Sr2IrZn7 in P-4m2 was studied in r²SCAN, where its mean Bader effective charge QB of Sr equals 1.37 e, its mean Bader effective charge QB of Ir equals -1.16 e and its mean Bader effective charge QB of Zn equals -0.23 e.